BaSiS₃ in C2/c, no. 15; r²SCAN+rVV10; shear modulus: 15.7 GPa; Young's modulus: 40.9 GPa; Poisson's ratio ν: 0.30; mass density: 2.98 g cm⁻³; hydrostatic bulk modulus: 33.0 GPa; universal anisotropy: 0.52
La2Sn in I4/mmm; r2SCAN; Fermi-level DOS projected onto La 5d orbitals (per eV per La atom): 0.48; Fermi-level DOS projected onto La 4f orbitals (per eV per La atom): 0.054; Fermi-level DOS projected onto Sn 5s orbitals (per eV per Sn atom): 0.014; Fermi-level DOS projected onto Sn 5p orbitals (per eV per Sn atom): 0.14
Y3RhPt2ZnSn2 in Amm2; r2SCAN; Fermi-level DOS including spin-orbit effects: 0.60 per eV per atom
Ti₃VPd in Ima2, no. 46; r2SCAN; volume magnetization μ_0M: 0.013 T; P(E_F): -4 %
inverse perovskite Ti₃InN; r2SCAN; bulk elastic modulus: 154 GPa
CsBiSiO4 in P21/m; r2SCAN; electron band mass: 1.00 mₑ
NiTe, 2D form, two monolayers stacked with a 180° twist, tellurium above nickel; r2SCAN; DOS within ~0.2 eV of E_F: 0.775 states/eV per atom
Cd4Pd2GaAl in P-6m2; SevenNet-l3i5 (machine-learned potential); cell volume per atom: 19.0 Å³/atom
CoPdP in P4/nmm, no. 129; r2SCAN; E_f: -0.55 eV per atom
Be₂Sn₂AsP₃ in C2, no. 5; HSE06; high-frequency dielectric constant: 9.78; index of refraction: 3.13; refractive index anisotropy (Δn): 0.094; electronic zero-frequency reflectivity R(0): 0.266; electronic polarizability: 29.1 Å³ per formula unit
CuCrO₂ in C2/m, no. 12; r²SCAN+U; Pugh's ductility index (B/G): 2.83; longitudinal acoustic velocity: 6.74 km/s; transverse sound velocity: 3.30 km/s; mean acoustic wave velocity: 3.71 km/s; Debye temperature T_D: 498 K; lower limit of lattice thermal conductivity: 1.5 W/mK
MnV3O8 in C2; r²SCAN+U; bulk elastic modulus: 4 GPa